First-principles data

r2SCAN gives TaNbW2 (Fm-3m) a lattice parameter a of 6.459 angstrom, a ρ of 15.81 g/cm³ and a mean nearest-neighbor separation of 2.797 angstrom.